## intermetallic Mg2Rh2Ga (space group P4/mbm)
DFT-r2SCAN results
shear elastic modulus: 51.9 GPa
elastic modulus: 136 GPa
Poisson's coefficient ν: 0.31
volumetric mass density: 6.58 g/cm^3
K: 112 GPa
AU: 0.60

## Na2CdBr4 (space group Cmmm)
r²SCAN+rVV10 results
shear elastic modulus: 11 GPa
elastic modulus: 28 GPa

## Nb3Fe2Pd (space group Fd-3m)
DFT-PBEsol results
shear elastic modulus: 28 GPa
elastic modulus: 82 GPa

## O7 Si2 V2 (space group P-1)
r²SCAN+U results
shear elastic modulus: 80.2 GPa
elastic modulus: 209 GPa
Poisson's coefficient ν: 0.30
volumetric mass density: 3.77 g/cm^3
K: 171 GPa
AU: 0.60

## I1 S1 Zr1 (space group Pmmn)
r²SCAN+rVV10 results
shear elastic modulus: 26 GPa
elastic modulus: 61 GPa

## intermetallic MoCrRh6 (space group P4/mmm)
DFT-r2SCAN results
shear elastic modulus: 161 GPa
elastic modulus: 400 GPa
Poisson's coefficient ν: 0.25
volumetric mass density: 11.5 g/cm^3
K: 262 GPa
AU: 0.34

## C4H20FO4P (space group I41/a)
r²SCAN+rVV10 results
shear elastic modulus: 7.2 GPa
elastic modulus: 19.2 GPa
Poisson's coefficient ν: 0.33
volumetric mass density: 1.33 g/cm^3
K: 18.9 GPa
AU: 0.23

## intermetallic TaV4Mo (space group F-43m)
DFT-r2SCAN results
shear elastic modulus: 83.4 GPa
elastic modulus: 222 GPa
Poisson's coefficient ν: 0.33
volumetric mass density: 9.16 g/cm^3
K: 222 GPa
AU: 0.00

## barium manganese sulfide (BaMnS2) (space group Cmcm)
r²SCAN+rVV10 results
shear elastic modulus: 23.9 GPa
elastic modulus: 62.2 GPa
Poisson's coefficient ν: 0.30
volumetric mass density: 4.27 g/cm^3
K: 50.0 GPa
AU: 1.6
lab value: BaMnS2 (SrZnO2 type, Pnma): density 4.19 g/cm³ (X-ray diffraction)

## intermetallic YCoGa3 (space group Pm-3m)
DFT-r2SCAN results
shear elastic modulus: 60.4 GPa
elastic modulus: 150 GPa
Poisson's coefficient ν: 0.24
volumetric mass density: 7.13 g/cm^3
K: 96.6 GPa
AU: 0.02

## Ti2ZnIn (space group P4/mmm)
DFT-r2SCAN results
shear elastic modulus: 65.7 GPa
elastic modulus: 163 GPa
Poisson's coefficient ν: 0.24
volumetric mass density: 6.60 g/cm^3
K: 105 GPa
AU: 1.1

## lanthanum platinum germanide (LaPtGe2) (space group Cmcm)
DFT-r2SCAN results
shear elastic modulus: 48.2 GPa
elastic modulus: 126 GPa
Poisson's coefficient ν: 0.30
volumetric mass density: 9.39 g/cm^3
K: 106 GPa
AU: 0.09

## niobium selenide (Nb2Se) (space group C2/m)
DFT-r2SCAN results
shear elastic modulus: 59 GPa
elastic modulus: 155 GPa

## intermetallic ZrTa2Mn9 (space group R-3m)
DFT-r2SCAN results
shear elastic modulus: 86.4 GPa
elastic modulus: 196 GPa
Poisson's coefficient ν: 0.13
volumetric mass density: 8.95 g/cm^3
K: 89.2 GPa
AU: 0.04

## nickel manganese oxide (Ni2Mn3O8) (space group C2/m)
r²SCAN+U results
shear elastic modulus: 80.8 GPa
elastic modulus: 207 GPa
Poisson's coefficient ν: 0.28
volumetric mass density: 5.26 g/cm^3
K: 146 GPa
AU: 1.2

## F3 O3 Ru2 (space group R-3)
DFT-r2SCAN results
shear elastic modulus: 54.3 GPa
elastic modulus: 132 GPa
Poisson's coefficient ν: 0.22
volumetric mass density: 5.10 g/cm^3
K: 78.7 GPa
AU: 2.9

## barium niobium vanadium oxide (Ba3NbV2O9) (space group Cm)
r²SCAN+U results
shear elastic modulus: 103 GPa
elastic modulus: 253 GPa
Poisson's coefficient ν: 0.23
volumetric mass density: 6.40 g/cm^3
K: 157 GPa
AU: 0.09

## lanthanum iron oxide (La2Fe3O7) (space group P21)
DFT-r2SCAN results
shear elastic modulus: 37 GPa
elastic modulus: 99 GPa

## copper indium germanide (Cu2InGe) (space group P21/m)
DFT-r2SCAN results
shear elastic modulus: 25.6 GPa
elastic modulus: 69.4 GPa
Poisson's coefficient ν: 0.36
volumetric mass density: 7.90 g/cm^3
K: 65.6 GPa
AU: 8.9

## aluminum vanadium oxide (AlV3O9) (space group C2/c)
DFT-r2SCAN results
shear elastic modulus: 35 GPa
elastic modulus: 85 GPa

## barium cuprate (space group P3121)
DFT-r2SCAN results
shear elastic modulus: 26.7 GPa
elastic modulus: 72.8 GPa
Poisson's coefficient ν: 0.36
volumetric mass density: 5.90 g/cm^3
K: 88.0 GPa
AU: 0.27
lab value: BaCuO2 (Im-3m): bulk modulus 114 GPa

## Ba3BP3O12 (space group Ibca)
DFT-r2SCAN results
shear elastic modulus: 28.6 GPa
elastic modulus: 75.0 GPa
Poisson's coefficient ν: 0.31
volumetric mass density: 4.15 g/cm^3
K: 65.5 GPa
AU: 0.75
lab value: density 4.17 g/cm³ (orthorhombic, calculated from X-ray cell)

## intermetallic Mn2ZnGa2 (space group C2/m)
DFT-r2SCAN results
shear elastic modulus: 35.4 GPa
elastic modulus: 91.1 GPa
Poisson's coefficient ν: 0.29
volumetric mass density: 6.70 g/cm^3
K: 68.6 GPa
AU: 2.6

## intermetallic BaPdPtAu3 (space group P-6m2)
DFT-r2SCAN results
shear elastic modulus: 40.8 GPa
elastic modulus: 109 GPa
Poisson's coefficient ν: 0.34
volumetric mass density: 13.6 g/cm^3
K: 111 GPa
AU: 0.26